Simulation summary

DFT (r2SCAN) gives Ba2Ca2As2O (I4/mmm, no. 139) (remark: doubtful) a c-axis κ_lat at room temperature of 1.860 W/(m·K).